Computed values

According to r2SCAN meta-GGA, tetragonal B<sub>2</sub>CS [I-42d, no. 122] (temperature: 300 K) has a frequency below which heat is carried in 100 nm grains (50%) of 285 cm-1 and a frequency below which heat is carried in 100 nm grains (90%) of 492 cm-1. At the r2SCAN meta-GGA level, tetragonal TbPO<sub>4</sub> (terbium phosphate) [I4<sub>1</sub>/amd, no. 141] (temperature: 600 K) shows a frequency below which heat is carried in 100 nm grains (50%) of 82 cm-1 and a frequency below which heat is carried in 100 nm grains (90%) of 290 cm-1. At the r2SCAN meta-GGA level, CrON [C2/m] (at 600 K) shows a frequency below which heat is carried in 100 nm grains (50%) of 187 cm-1 and a frequency below which heat is carried in 100 nm grains (90%) of 362 cm-1. According to r2SCAN+rVV10, monoclinic ScSbS<sub>3</sub> [P2<sub>1</sub>/m, no. 11] (temperature: 300 K) has a frequency below which heat is carried in 100 nm grains (50%) of 57 cm-1 and a frequency below which heat is carried in 100 nm grains (90%) of 180 cm-1. According to r2SCAN meta-GGA, trigonal Ag<sub>2</sub>GeTeO<sub>6</sub> [P-31c, no. 163] (temperature: 600 K) has a frequency below which heat is carried in 100 nm grains (50%) of 190 cm-1 and a frequency below which heat is carried in 100 nm grains (90%) of 361 cm-1. At the r2SCAN meta-GGA level, orthorhombic AgScSe<sub>2</sub> [P2<sub>1</sub>2<sub>1</sub>2<sub>1</sub>, no. 19] (temperature: 300 K) shows a frequency below which heat is carried in 100 nm grains (50%) of 40 cm-1 and a frequency below which heat is carried in 100 nm grains (90%) of 221 cm-1. According to r2SCAN+U+rVV10, V3As2O9 [P4bm] (at 600 K) has a frequency below which heat is carried in 100 nm grains (50%) of 72 cm-1 and a frequency below which heat is carried in 100 nm grains (90%) of 374 cm-1. At the r2SCAN meta-GGA level, orthorhombic La<sub>2</sub>WO<sub>6</sub> [Pmn2<sub>1</sub>, no. 31] (temperature: 300 K) shows a frequency below which heat is carried in 100 nm grains (50%) of 41 cm-1 and a frequency below which heat is carried in 100 nm grains (90%) of 172 cm-1. At the r2SCAN meta-GGA level, tetragonal Zn<sub>3</sub>BeO<sub>4</sub> [I-42m, no. 121] (temperature: 600 K) shows a frequency below which heat is carried in 100 nm grains (50%) of 91 cm-1 and a frequency below which heat is carried in 100 nm grains (90%) of 186 cm-1. According to r2SCAN meta-GGA, beta-barium metaphosphate (temperature: 600 K) has a frequency below which heat is carried in 100 nm grains (50%) of 100 cm-1 and a frequency below which heat is carried in 100 nm grains (90%) of 875 cm-1. At the r2SCAN+U level, monoclinic NaCrSi<sub>2</sub>O<sub>6</sub> [C2/c, no. 15] (temperature: 600 K) shows a frequency below which heat is carried in 100 nm grains (50%) of 112 cm-1 and a frequency below which heat is carried in 100 nm grains (90%) of 488 cm-1.